Compound & Space group & Functional & Result \\
\hline
trigonal NpNaRbCl$_6$ & P-31c & r²SCAN+rVV10 & Np-projected spin moment magnitude from a calculation with spin-orbit coupling 2.72 μB; spin contribution to the total magnetic moment with SOC 2.87 μB per formula unit \\
monoclinic ZrPuF$_7$ & P2$_1$ & r2SCAN meta-GGA & Pu-projected spin moment magnitude from a calculation with spin-orbit coupling 4.23 μB; spin contribution to the total magnetic moment with SOC 4.86 μB per formula unit \\